{"formula": "MgTaN2", "sg": "P4/mmm", "xc": "r²SCAN", "shear modulus [GPa]": 201, "Young's modulus [GPa]": 485, "Poisson ratio": 0.21, "density [g/cm³]": 9.55, "hydrostatic bulk modulus [GPa]": 276, "universal anisotropy index": 0.13}